First-principles data

BaPdCu [P-6m2] was studied in DFT-LDA, where its bulk modulus B0 equals 63 GPa. LaSc2Ag2In2 [R-3m] was studied in r2SCAN meta-GGA, where its bulk modulus B0 equals 62 GPa. Within r2SCAN meta-GGA, YIr6Ge3Si [P-6m2] is found to have a bulk modulus B0 of 241 GPa. Y3Sc3P2As3Sb [Cm] was studied in GGA-PBEsol, where its bulk modulus B0 equals 85 GPa. Within r2SCAN+rVV10, La3GeTe2 [Immm] is found to have a bulk modulus B0 of 60 GPa. MgMn2S4 [I41/amd] was studied in r2SCAN meta-GGA, where its bulk modulus B0 equals 65 GPa. Re3As7 [Im-3m] was studied in r2SCAN meta-GGA, where its bulk modulus B0 equals 173 GPa. Within r2SCAN+rVV10, Tl2SnCl6 [Fm-3m] is found to have a bulk modulus B0 of 23 GPa.